Computed values

Task: estimate the DFT-r2SCAN result for Hf<sub>6</sub>ZnSn<sub>2</sub> (No. 189).
Answer: unscreened Drude plasma frequency ħω_p 3.15 eV, smallest principal Drude plasma energy ħω_p 1.91 eV, lowest plasmon energy 16.25 eV, solar absorptance α<sub>s</sub> (opaque) 47 %, daylight transmittance of a 10 nm film 23 % and spectral extent of optical hyperbolicity 0.00 eV

Q: What does rVV10 give for ordered In<sub>0.25</sub>Ga<sub>0.5</sub>Al<sub>0.25</sub>Sb (No. 25) (remark: doubtful: it includes the strain energy of another functional's geometry)?
A: The ΔE<sub>f</sub> is -0.11 eV atom⁻¹.

Q: What does DFT-r2SCAN give for GaPO<sub>4</sub> (No. 4)?
A: The energy above the convex hull is 22 meV per atom, the cohesive energy per atom is 5.22 eV atom⁻¹ and the density is 3.04 g/cm3.
Experiment gives GaPO4 (P3121) a density of 3570 kg/m³.

Q: What does DFT-r2SCAN give for Nb5Se4 (I4/m)?
A: The ΔE<sub>f</sub> is -0.80 eV atom⁻¹.

Task: estimate the DD-RSH-CAM result for a vacancy on the S sublattice in ordered W<sub>0.75</sub>Mo<sub>0.25</sub>S<sub>2</sub> (No. 187) (site 2h at 1/3 2/3 0.44).
Answer: charge-state transition level (0/−1) referenced to the VBM 0.98 eV and charge-state transition level (0/−1) under the CBM 0.41 eV

Task: estimate the DFT-r2SCAN result for Hf<sub>2</sub>TaGe<sub>6</sub> (No. 21).
Answer: density of states at the Fermi level 0.26 per eV per atom

Q: What does r2SCAN+rVV10 give for ordered Hg<sub>0.5</sub>Cd<sub>0.25</sub>Zn<sub>0.25</sub>S (No. 121)?
A: The magnetization M is 0.00 μB per atom.

Q: What does r2SCAN+rVV10 give for RaSn<sub>12</sub>Te<sub>13</sub> (No. 1)?
A: The density is 6.38 g/cm3, the formation energy with respect to competing phases is 26 meV per atom and the cohesive energy per atom is 3.30 eV atom⁻¹.